[r2SCAN] S3Se4SiY8 in R-3m, no. 166: interband ε2 (3 eV) = 4.0, interband ε2 (5 eV) = 6.1
[r2SCAN] CoNb3S6 in P6322, no. 182: quadrupole coupling size (S) = 5.61 MHz, highest NQR line (S) = 2.90 MHz
[r²SCAN with HSE06 band edges] arsenopyrite-type RuSbTe, O_{Te} (remark: further charges may be stable): zero phonon line (electron capture at charge +1) = 0.64 eV, relaxation energy (electron capture at charge +1) = 0.20 eV, mean phonon energy (electron capture at charge +1) = 42 meV, lower bound on the Huang Rhys factor (electron capture at charge +1) = 4.8, classical barrier to nonradiative capture (electron capture at charge +1) = 0.24 eV, emission peak if radiative (electron capture at charge +1) = 0.44 eV
[SCAN] AlO6ScZn3 in R3m, no. 160, under 3 GPa: electron effective mass = 0.36 m_e
[r²SCAN+U] Br4Cl2Rb2U in C2/m, no. 12: magnetisation = 0.074 T
[r²SCAN shifted to the HSE06 gap] BiNa4S8Y3 in R-3m, no. 166: onset of direct absorption at 1 per μm = 3.65 eV, calculated onset above band gap = 0.49 eV, onset of direct absorption at 10 per μm = 3.95 eV, direct absorption at 589 nm = 0.00 per μm, efficiency of an ideal solar cell 0.5 μm thick by direct absorption = 0.7 %
[PBEsol+D3(BJ)] CsKTe in P42/mmc, no. 131: lowest optical phonon at the zone centre (negative if imaginary) = 38.63 cm⁻¹
[r²SCAN+rVV10] BeCs2I5 in Cm, no. 8: volume = 45.9 Å³/atom
[r²SCAN+rVV10] ClCuI in P-1, no. 2: nearest neighbours (Cu–Cl) = 2.29 Å, nearest neighbours (Cu–I) = 2.59 Å
[r²SCAN+rVV10] amorphous Ge30P10Te43Se17 (remark: a learned potential made the glass): density = 4.98 g/cm³
[r²SCAN with HSE06 band edges] zinc-blende GaP in F-43m, no. 216, Sn_{Ga}, at the defect's most favorable μ limit (remark: further charges may be stable): formation energy with Fermi level at valence band top (charge +1) = -0.65 eV, formation energy with Fermi level at valence band top (charge -1) = 3.72 eV
[r2SCAN] Ti8Sn4ON3 in P-3m1: colour CIELAB (L*) = 79, colour CIELAB (a*) = -4, colour CIELAB (b*) = 6, colour CIELAB (C*) = 7